## NiCuAl<sub>6</sub> (space group P-6m2)
PET-OMat-S (machine-learned potential) results
unit cell volume: 121.6 Å³
number of atoms in the cell: 8

## ZnCdGeSiO6 (space group R3)
GGA-PBEsol results
unit cell volume (hexagonal axes, 30 atoms): 306.7 Å³

## NaZn2Bi2 (space group P-3m1)
r2SCAN+rVV10 results
unit cell volume (5 atoms): 132.8 Å³

## MoP (space group I4<sub>1</sub>md)
r2SCAN meta-GGA results
unit cell volume (8 atoms): 115.6 Å³

## SrSiF6 (space group R-3)
PBE0 results
unit cell volume (hexagonal axes): 391.4 Å³
number of formula units Z: 3

## wolframite NiWO<sub>4</sub>
GGA-PBEsol results
unit cell volume: 124.3 Å³
number of formula units Z: 2

## Pb<sub>2</sub>EuSbO<sub>6</sub> (space group R-3)
r2SCAN meta-GGA results
unit cell volume (hexagonal axes, 30 atoms): 444.6 Å³
volume per atom: 14.82 Å³

## Rb<sub>2</sub>BaSiO<sub>4</sub> (space group P2<sub>1</sub>3)
r2SCAN meta-GGA results
unit cell volume: 575.0 Å³
number of atoms in the cell: 32

## Hf2ZrN (space group C2)
GGA-PBEsol results
unit cell volume (Z = 4): 275.9 Å³

## Au<sub>6</sub>AgSn<sub>8</sub> (space group R-3)
r2SCAN meta-GGA results
unit cell volume (hexagonal axes): 1082 Å³
number of formula units Z: 3

## PdBi<sub>2</sub> (space group Pa-3)
GGA-PBEsol results
unit cell volume (12 atoms): 302.3 Å³

## CaAg (space group Cmcm)
PET-OMat-S (machine-learned potential) results
unit cell volume: 219.0 Å³
number of atoms in the cell: 8
volume per atom: 27.38 Å³